Calculated properties

spin-polarised G₀W₀@r2SCAN (with PBEsol+U's spin-orbit coupling added) run on K2NiF4-type Sr2CrO4, start: r²SCAN finished: CBM exchange splitting Δex (G₀W₀/r²SCAN + SOC) = 0.00 eV, onset of unoccupied d states measured from the conduction band bottom (G0W0+SOC, r2SCAN starting point) = 0.00 eV